First-principles data

r2SCAN predicts that the Ge (100)/Lu<sub>3</sub>Si<sub>5</sub> interface has an interface energy of 0.86 J/m².
r2SCAN predicts that the diamond (100)/MgLa interface has an interface energy of 3.11 J/m².
r2SCAN predicts that HfC on InGaAs2(110) has an interface energy of 0.656 J/m².
r2SCAN gives the β-Ga<sub>2</sub>O<sub>3</sub> (-201)/HfNi<sub>2</sub>Si<sub>2</sub> interface an interface energy of -1.16 J/m².
r2SCAN predicts that the AlN (10-10)/Ta<sub>2</sub>Ni interface has an interface energy of 2.22 J/m².
r2SCAN predicts that Ir on Si(110) has an interface energy of -1.70 J/m².
r2SCAN predicts that the InAs (100)/Li interface has an interface energy of -2.58 J/m².
r2SCAN predicts that the β-Ga<sub>2</sub>O<sub>3</sub> (001)/CrP<sub>2</sub> interface has an interface energy of 1.13 J/m².
r2SCAN gives the GaSb (100)/MgPd interface an interface energy of 0.56 J/m².
r2SCAN gives the N-terminated diamond (111)/Ir<sub>2</sub>Si interface an interface energy of 4.95 J/m².
r2SCAN predicts that Ru2Si on GaP(110) has an interface energy of 0.78 J/m².
r2SCAN gives the GaAs (110)/YGa<sub>6</sub> interface an interface energy of 0.28 J/m².
r2SCAN gives BeAu on Ge(110) an interface energy of 0.85 J/m².
r2SCAN predicts that the Si (100)/ScSi interface, with interfacial Ag has an interface energy of 1.08 J/m².
r2SCAN predicts that the AlGaSb<sub>2</sub> (001)/MoSi<sub>2</sub> interface has an interface energy of 1.92 J/m².
r2SCAN predicts that WSi2 on InAs(001) has an interface energy of 2.16 J/m².
r2SCAN gives the Si (111)/PdCoO<sub>2</sub> interface an interface energy of -5.52 J/m².